Computed values

According to r²SCAN+rVV10 with HSE06 band edges, substitutional lithium on the strontium site in AlGaSr2Se5 (space group Cmc21) (on the 4a site, fractional coordinates 0, 0.12, 0) (remark: further charges may be stable) has a transition level ε(0/-1) measured from the VBM of 0.53 eV and a transition level ε(0/-1) measured down from the CBM of 1.74 eV. According to DD-RSH-CAM, substitutional nitrogen on the selenium site in InBa3Se4Br (space group I4/mcm) has a transition level ε(0/-1) measured from the VBM of 1.87 eV and a transition level ε(0/-1) measured down from the CBM of 1.86 eV. At the r²SCAN+rVV10 with HSE06 band edges level, substitutional indium on the tin site in SnBa5Te6 (space group C2/m) shows a transition level ε(+1/0) measured from the VBM of 0.94 eV, a transition level ε(+1/0) measured down from the CBM of 1.35 eV, a transition level ε(0/-1) measured from the VBM of 0.95 eV and a transition level ε(0/-1) measured down from the CBM of 1.35 eV. According to hybrid DFT (HSE06), a sodium interstitial in AuNa2Sb (space group Cmcm) has a transition level ε(+1/0) measured from the VBM of 0.67 eV and a transition level ε(+1/0) measured down from the CBM of 0.00 eV. According to DD-RSH-CAM, a vacant zinc site in ZnBaAsF (space group P4/nmm) (remark: further charges may be stable) has a transition level ε(+2/0) measured from the VBM of 0.25 eV, a transition level ε(+2/0) measured down from the CBM of 1.20 eV, a transition level ε(0/-2) measured from the VBM of 0.37 eV and a transition level ε(0/-2) measured down from the CBM of 1.08 eV. At the r²SCAN with HSE06 band edges level, substitutional silver on the cadmium site in zinc-blende CdS (remark: further charges may be stable) shows a transition level ε(0/-1) measured from the VBM of 0.91 eV and a transition level ε(0/-1) measured down from the CBM of 1.20 eV. Measurements on CdS (P63mc) find a defect level above the valence band of 260 meV (for Ag, acceptor). At the hybrid DFT (HSE06) level, Fe on La's site in SrLaAgSe2S (space group Cmcm) shows a transition level ε(+1/0) measured from the VBM of 0.15 eV, a transition level ε(+1/0) measured down from the CBM of 2.16 eV, a transition level ε(0/-1) measured from the VBM of 0.77 eV and a transition level ε(0/-1) measured down from the CBM of 1.54 eV. According to hybrid DFT (HSE06), Nd on Cd's site in Cd4Te3Se (space group Pmm2) (site 1b at 0 0.5 0.04) (remark: 4f levels left out) has a transition level ε(+1/0) measured from the VBM of 1.38 eV and a transition level ε(+1/0) measured down from the CBM of 0.01 eV.